First-principles data

With r2SCAN+rVV10, we obtain for La2SbN (space group Pnma) a modulus of hydrostatic compression of 37.3 GPa.
Calculations on AgVOF4 (space group P21/c) with DFT-r2SCAN yield a modulus of hydrostatic compression of 25.7 GPa.
Calculations on Ta<sub>3</sub>VRu (space group C2/m) with DFT-r2SCAN yield a modulus of hydrostatic compression of 223 GPa.
With DFT-r2SCAN, we obtain for indium titanate (space group Cmcm) a modulus of hydrostatic compression of 169 GPa.
With DFT-r2SCAN, we obtain for TiV2 (space group P63/mmc) a modulus of hydrostatic compression of 121 GPa.
With DFT-r2SCAN, we obtain for ZrCo<sub>4</sub>Ge<sub>6</sub> (space group I-42m) a modulus of hydrostatic compression of 150 GPa.
With DFT-r2SCAN, we obtain for CuInHfSe3 (space group Cmcm) a modulus of hydrostatic compression of 37.0 GPa.
With DFT-r2SCAN, we obtain for La5In3S (space group P-1) a modulus of hydrostatic compression of 44.6 GPa.
With DFT-r2SCAN, we obtain for TeSeO<sub>4</sub> (space group Cc) a modulus of hydrostatic compression of 29.1 GPa.
Calculations on BaCuGaF<sub>6</sub> (space group C2) with DFT-r2SCAN yield a modulus of hydrostatic compression of 47.9 GPa.
Calculations on G-lanthanum disilicate with DFT-r2SCAN yield a modulus of hydrostatic compression of 86.2 GPa.
Calculations on SrCaZnAs<sub>2</sub> (space group Cmc2<sub>1</sub>) with r2SCAN+rVV10 yield a modulus of hydrostatic compression of 48.6 GPa.
With DFT-r2SCAN, we obtain for Zn<sub>2</sub>TiON<sub>2</sub> (space group Cmc2<sub>1</sub>) a modulus of hydrostatic compression of 129 GPa.
Calculations on BiInTa2O8 (space group P-1) with DFT-r2SCAN yield a modulus of hydrostatic compression of 146 GPa.
With DFT-r2SCAN, we obtain for TaO(AsO4) (space group P4/n) a modulus of hydrostatic compression of 75.3 GPa.
With r2SCAN+rVV10, we obtain for Cu<sub>2</sub>VS<sub>4</sub> (space group P-42m) a modulus of hydrostatic compression of 23.9 GPa.